Calculated properties

With r2SCAN meta-GGA, we obtain for FeGa (P6/mmm) a total magnetic moment per atom of 0.00 μB/atom.